Calculated properties

1. tetragonal Cr2ThGe2 (space group I4/mmm): r2SCAN L* 75, a* coordinate in CIELAB color space 3, b* value -2, CIE 1976 a,b chroma 4
2. diamond cubic Si (space group Fd-3m), Ge on Si's site next to Pt on Si's site: HSE06 (+1/+2) level relative to the valence band maximum 0.10 eV, (+1/+2) level's depth below the conduction band minimum 1.05 eV, (0/+1) level relative to the valence band maximum 0.41 eV, (0/+1) level's depth below the conduction band minimum 0.73 eV, (−1/0) level relative to the valence band maximum 0.90 eV, (−1/0) level's depth below the conduction band minimum 0.24 eV
3. Y8Pt3Se4S (space group R-3m): r2SCAN bulk modulus K 76 GPa
4. tetragonal PtCaSrBa2 (space group P4/mmm): r2SCAN ⟨q_Bader⟩(Ba) 0.95 e, ⟨q_Bader⟩(Sr) 1.06 e, ⟨q_Bader⟩(Ca) -1.02 e, ⟨q_Bader⟩(Pt) -1.94 e
5. (031)-oriented orthorhombic ZnCuMg surface (space group Imma): r2SCAN WF 3.82 eV
6. monoclinic HgSi2O5 (space group P21/c): r2SCAN magnetic moment 0.00 μB/atom
7. cubic ordered In0.25Al0.75P (space group P-43m), interstitial H atom: r2SCAN with HSE06 band edges (−1/+1) level relative to the valence band maximum 1.38 eV, (−1/+1) level's depth below the conduction band minimum 1.02 eV
8. In2AlAsSb2 (space group I-4m2): r2SCAN length of lattice vector a 4.442 Å, lattice parameter c 18.84 Å, density 5.136 g/cm^3, mean NN distance 2.678 Å, minimum first-shell distance around As 2.674 Å, longest As–neighbour distance in the first coordination sphere 2.674 Å
9. orthorhombic AlPt5Cr2 (space group Pbam): r2SCAN 3d-projected electron count per Cr site in the occupied bands 4.9, centroid of the occupied Cr 3d PDOS (EF = 0) -2.09 eV, 5d-projected electron count per Pt site in the occupied bands 9.0, centroid of the occupied Pt 5d PDOS (EF = 0) -3.76 eV, 3p-projected electron count per Al site in the occupied bands 2.3, centroid of the occupied Al 3p PDOS (EF = 0) -4.60 eV
10. orthorhombic Bi3AsS6 (space group Cmc21), substitutional Te impurity at the S site (next to 1 As and 3 Bi), substituted fraction x = 1/24: BLYP (remark: doubtful: it includes the strain energy of another functional's geometry) substitution energy E_sub 0.19 eV
11. monoclinic COSCl2 (space group P21/c): r2SCAN+rVV10 shifted to the HSE06 gap n(589 nm) at 26° from c 1.57, refractive index nb at 589 nm 1.92, refractive index for 589 nm light polarised at an angle of 33° to the a-axis 2.09
12. tetragonal ReCr2O6 (space group P42/mnm): r2SCAN+U and HSE06 strongest infrared line wavenumber 600 cm⁻¹, IIR of the strongest band 3973 km/mol, combined IR intensity of all vibrational modes 11036 km/mol, highest polar longitudinal optical phonon frequency 791 cm⁻¹
13. orthorhombic ordered Si0.5Ge0.375Sn0.125 (space group Pmm2), biaxially strained by +4.5% in the (010) plane: LDA calculated electronic band gap 0.00 eV
14. monoclinic ZrTeSeS (space group P21/m), at a temperature of 600 K: r2SCAN+rVV10 median group velocity of heat-carrying phonons along the direction of highest thermal conductivity 1.9 km/s, median relaxation time of heat-carrying phonons along the highest-κ direction 7.4 ps
15. triclinic PtAgF6 (space group P-1): r2SCAN ΔEf -1.48 eV atom⁻¹
16. monoclinic PdCaF5 (space group C2/c): r2SCAN shifted to the HSE06 gap calculated absorption edge offset above Eg 0.25 eV, absorption threshold for vertical transitions at α = 10 μm⁻¹ 3.10 eV, α_dir(589 nm) 0.00 per μm, ideal PCE at 0.5 μm absorber thickness (direct transitions only) 4.1 %
17. monoclinic Ga2InAl3Te6 (space group Cm): PBEsol DOS within ~0.4 eV of EF 0.369 states/eV per atom, alloy formation enthalpy from the C2/m parent compounds In2GaTe3 and Al2GaTe3 1.671 meV/atom
18. monoclinic europium(II) thiocyanate (Eu(SCN)2) (space group C2/c): r2SCAN one-dimensional rms displacement of Eu atoms at 298 K 0.114 Å, one-dimensional rms displacement of C atoms at 298 K 0.122 Å, one-dimensional rms displacement of N atoms at 298 K 0.137 Å, one-dimensional rms displacement of S atoms at 298 K 0.155 Å
19. tetragonal PdFeHf4 (space group P4/mcc): r2SCAN Fe-projected spin moment magnitude from a calculation with spin-orbit coupling 1.10 Bohr magnetons
20. triclinic C18H18Cu3N18Na2O6 (space group P-1): HSE06 largest unsigned sphere-projected magnetic moment among copper sites 0.76 Bohr magnetons
21. orthorhombic Au3Mn2 (space group Fmmm), neutral vacant Au site (10-fold site), supercell size: 30 atoms, chemical potential limit: Mn-rich: HSE06 (remark: doubtful: it includes the strain energy of another functional's geometry) E_form 0.69 eV
22. rhombohedral GaPd3Sc4 (space group R-3m): r2SCAN R(450 nm) 27 %, R(550 nm) 38 %, R(633 nm) 48 %, R(650 nm) 50 %
23. rhombohedral AuNa4I5 (space group R-3m): PBEsol (remark: doubtful) me* 0.30 m_e
24. tetragonal Au4Cu2Ni (space group I4/mmm): r2SCAN absorptive part of the interband relative permittivity at 0.5 eV 124, absorptive part of the interband relative permittivity at 0.75 eV 41, absorptive part of the interband relative permittivity at 1 eV 23, absorptive part of the interband relative permittivity at 1.25 eV 19, absorptive part of the interband relative permittivity at 1.5 eV 20, absorptive part of the interband relative permittivity at 2 eV 19
25. triclinic C8H21NO3Se (space group P-1): r2SCAN+rVV10 me* at 4° from [01−1] 5.2 m_e, electron mass 18° off the a-axis 25 m_e
26. CaZrV2O8 (space group I-4m2), at 300 K: r2SCAN lattice thermal conductivity (κl) along [100] 5.2 W m-1 K-1, lattice thermal conductivity along the b axis 5.2 W m-1 K-1, lattice thermal conductivity along [001] 6.9 W m-1 K-1
27. monoclinic CrCaO2Br (space group C2/m): r2SCAN+U shifted to the HSE06 gap refractive index in the long-wavelength limit 1.93, ε_inf 3.72, index of refraction at 589 nm 1.97, birefringence in the long-wavelength limit 0.047, Δn at 589 nm 0.051, Abbe number Vd 29
28. monoclinic PuLi5O5 (space group C2/m): r2SCAN shifted to the HSE06 gap absorption threshold for vertical transitions at α = 1 μm⁻¹ 3.14 eV, calculated absorption edge offset above Eg 0.06 eV, absorption threshold for vertical transitions at α = 10 μm⁻¹ 5.01 eV, α_dir(589 nm) 0.00 per μm, ideal PCE at 0.5 μm absorber thickness (direct transitions only) 1.7 %
29. (010)-oriented orthorhombic MnZnSiO4 surface (space group Cmcm), top layer a half layer of O, then Zn: r2SCAN+U surface formation energy 0.73 J/m2
30. tetragonal ZrHfN2O (space group I4mm), [110] axis strained uniaxially by +0.5%: r2SCAN atomic volume 17.5 Å³ per atom
31. Ag2CdSiSTe3 (space group Cm): r2SCAN ΔEf -0.29 eV atom⁻¹
32. tetragonal ordered Pd2Ge0.5Si0.5 (space group P4/mmm): MS0 ΔEf -0.59 eV atom⁻¹